First-principles data

Within r2SCAN, V2MoRh9 in R3m is found to have a bulk modulus K of 284 GPa.

Within HSEsol, Reuss's bound, as under hydrostatic pressure, CuSe3Br in Pmna is found to have a bulk modulus K of 16 GPa.